Simulation summary

- AuAlSe₂ (P2₁/m): r2SCAN+rVV10 abs. cross section per particle volume (small sphere in water, 400–700 nm) 8.2 μm²/μm³, abs. cross section per particle volume (small sphere in water, 700–1350 nm) 10 μm²/μm³
- La2TiRh3Ge4 (P-4m2): DFT-r2SCAN abs. cross section per particle volume (small sphere in water, 400–700 nm) 20 μm²/μm³, abs. cross section per particle volume (small sphere in water, 700–1350 nm) 5.7 μm²/μm³
- Ti₄ZnAl₁₁ (P4mm): DFT-r2SCAN abs. cross section per particle volume (small sphere in water, 400–700 nm) 12 μm²/μm³, abs. cross section per particle volume (small sphere in water, 700–1350 nm) 3.9 μm²/μm³
- Sc₃Pt₃Zn (Cmcm): DFT-r2SCAN abs. cross section per particle volume (small sphere in water, 400–700 nm) 21 μm²/μm³, abs. cross section per particle volume (small sphere in water, 700–1350 nm) 4.9 μm²/μm³
- PaPdP₂ (I4/mmm): DFT-r2SCAN abs. cross section per particle volume (small sphere in water, 400–700 nm) 13 μm²/μm³, abs. cross section per particle volume (small sphere in water, 700–1350 nm) 3.8 μm²/μm³
- LaNi₂SbAs (P4/nmm): DFT-r2SCAN abs. cross section per particle volume (small sphere in water, 400–700 nm) 18 μm²/μm³, abs. cross section per particle volume (small sphere in water, 700–1350 nm) 7.3 μm²/μm³
- Ca₂PdAg₃ (Cm): DFT-r2SCAN abs. cross section per particle volume (small sphere in water, 400–700 nm) 31 μm²/μm³, abs. cross section per particle volume (small sphere in water, 700–1350 nm) 6.4 μm²/μm³
- Sc3Ag2Zn (P4/mmm): DFT-r2SCAN abs. cross section per particle volume (small sphere in water, 400–700 nm) 25 μm²/μm³, abs. cross section per particle volume (small sphere in water, 700–1350 nm) 9.2 μm²/μm³
- Cu₂Al (Cmcm): DFT-r2SCAN abs. cross section per particle volume (small sphere in water, 400–700 nm) 17 μm²/μm³, abs. cross section per particle volume (small sphere in water, 700–1350 nm) 4.3 μm²/μm³
- YbCu₂Si₂ (I4/mmm): DFT-r2SCAN abs. cross section per particle volume (small sphere in water, 400–700 nm) 19 μm²/μm³, abs. cross section per particle volume (small sphere in water, 700–1350 nm) 7.9 μm²/μm³
- Ba₂Zn₄Ge₃Bi (P4̄m2): DFT-r2SCAN abs. cross section per particle volume (small sphere in water, 400–700 nm) 12 μm²/μm³, abs. cross section per particle volume (small sphere in water, 700–1350 nm) 6.2 μm²/μm³
- Zr₂CuAl₂ (C2/m): DFT-r2SCAN abs. cross section per particle volume (small sphere in water, 400–700 nm) 19 μm²/μm³, abs. cross section per particle volume (small sphere in water, 700–1350 nm) 5.7 μm²/μm³
- SrYCuSi₃ (Fmmm): DFT-r2SCAN abs. cross section per particle volume (small sphere in water, 400–700 nm) 13 μm²/μm³, abs. cross section per particle volume (small sphere in water, 700–1350 nm) 5.6 μm²/μm³
- Ru₂ZnB (Cmcm): DFT-r2SCAN abs. cross section per particle volume (small sphere in water, 400–700 nm) 11 μm²/μm³, abs. cross section per particle volume (small sphere in water, 700–1350 nm) 6.2 μm²/μm³
- TiTa3Mn2 (P4/mmm): DFT-r2SCAN abs. cross section per particle volume (small sphere in water, 400–700 nm) 9.7 μm²/μm³, abs. cross section per particle volume (small sphere in water, 700–1350 nm) 3.5 μm²/μm³
- Ag₅GaAl₂ (Immm): DFT-r2SCAN abs. cross section per particle volume (small sphere in water, 400–700 nm) 10 μm²/μm³, abs. cross section per particle volume (small sphere in water, 700–1350 nm) 2.4 μm²/μm³
- SrPdAu (Imma): DFT-r2SCAN abs. cross section per particle volume (small sphere in water, 400–700 nm) 23 μm²/μm³, abs. cross section per particle volume (small sphere in water, 700–1350 nm) 5.1 μm²/μm³
- Sr2Ru2Ga3 (C2/m): DFT-r2SCAN abs. cross section per particle volume (small sphere in water, 400–700 nm) 21 μm²/μm³, abs. cross section per particle volume (small sphere in water, 700–1350 nm) 5.9 μm²/μm³
- BaIrZn₂ (Cmcm): DFT-r2SCAN abs. cross section per particle volume (small sphere in water, 400–700 nm) 18 μm²/μm³, abs. cross section per particle volume (small sphere in water, 700–1350 nm) 6.8 μm²/μm³
- Ba₃Rh₃Sn (Cmcm): DFT-r2SCAN abs. cross section per particle volume (small sphere in water, 400–700 nm) 17 μm²/μm³, abs. cross section per particle volume (small sphere in water, 700–1350 nm) 5.8 μm²/μm³
- Zr₂RuZn₃ (R3̄m): DFT-r2SCAN abs. cross section per particle volume (small sphere in water, 400–700 nm) 15 μm²/μm³, abs. cross section per particle volume (small sphere in water, 700–1350 nm) 5.0 μm²/μm³
- Mg₄Rh₂Cu (R3̄m): DFT-r2SCAN abs. cross section per particle volume (small sphere in water, 400–700 nm) 24 μm²/μm³, abs. cross section per particle volume (small sphere in water, 700–1350 nm) 4.5 μm²/μm³
- MgIrSn (P4/nmm): DFT-r2SCAN abs. cross section per particle volume (small sphere in water, 400–700 nm) 17 μm²/μm³, abs. cross section per particle volume (small sphere in water, 700–1350 nm) 7.2 μm²/μm³
- Au₇Zn₃Ga (C2/m): DFT-r2SCAN abs. cross section per particle volume (small sphere in water, 400–700 nm) 17 μm²/μm³, abs. cross section per particle volume (small sphere in water, 700–1350 nm) 2.5 μm²/μm³